monoclinic ordered Bi₂Te₁.₅Se₁.₅ (Cm) / HSE / calculated Eg (direct): 0.66 eV / calculated band gap in the presence of spin-orbit coupling: 0.20 eV / calculated SOC-corrected minimum direct gap: 0.21 eV
orthorhombic ordered ZrNbSn₀.₇₅Ge₀.₂₅ (Amm2) / PET-OMat-S (machine-learned potential) / formation enthalpy: -0.46 eV per atom
monoclinic C₁₀H₁₅NO₃ (P2₁) / r²SCAN+rVV10 / VB1–VB2 splitting: 0.00 eV
a-Fe₇₇B₁₃Nb₁₀ / r²SCAN (remark: a learned potential made the glass) / gravimetric density: 7.630 g cm⁻³ / mean coordination: 12.235 / average bond length d_avg: 2.557 Å / E_form: 0.068 eV per atom
tetragonal Sn₄Cu₃PdLa₂ (P4̄m2) / r²SCAN / maximum ρλ over the transport axes: 24.3 ×10⁻¹⁶ Ω m²
non-crystalline Ta₂O₅-Bi₂O₃-TiO₂ (21.4 mol% TiO₂ and 12.5 mol% Bi₂O₃, balance Ta₂O₅) / r²SCAN+rVV10 (remark: a learned potential made the glass; this method failed its lab check; its conductivities tend to be low) / Allen-Feldman thermal conductivity at 300 K: 0.686 W/m-K / thermal diffusivity at 300 K: 0.307 mm²/s
orthorhombic SnBa₃Te₄ (Pmm2) / GGA-PBEsol / mh* (harmonic average over directions): 0.459 mₑ / polycrystalline shear modulus in the Voigt-Reuss-Hill approximation: 15.33 GPa / modulus of elasticity (Hill average): 39.51 GPa / Poisson's ratio (Hill): 0.289 / longitudinal wave velocity of the polycrystalline aggregate: 3.089 km s⁻¹
monoclinic AuAgO₂ (P2₁/c) / r²SCAN / average Ag Bader charge: 0.65 e / average Au Bader charge: 1.16 e / average O Bader charge: -0.90 e
hexagonal Ba₇H₁₂F₂ (P6̄) / r²SCAN / energy above the convex hull: 55 meV atom⁻¹ / cohesive energy of the solid: 3.19 eV per atom / volumetric mass density: 4.39 g cm⁻³
monoclinic BaLi₃P₂ (C2/m) / r²SCAN / average atomic basin volume of lithium from Bader analysis: 3.8 Å3 / average atomic basin volume of barium from Bader analysis: 27.9 Å3 / average atomic basin volume of phosphorus from Bader analysis: 39.5 Å3
tetragonal FeLaSi (P4/nmm) / r²SCAN / D(EF): 0.74 per eV per atom
kiddcreekite (WSnCu₆S₈), conduction electrons / HSE06+SOC / Seebeck coefficient at 900 K and a carrier concentration of 1e+18 cm⁻³: -556 μV/K / Seebeck coefficient at 900 K and a carrier concentration of 1e+19 cm⁻³: -363 μV/K / Seebeck coefficient at 900 K and a carrier concentration of 1e+20 cm⁻³: -204 μV/K / Seebeck coefficient at 900 K and a carrier concentration of 1e+21 cm⁻³: -108 μV/K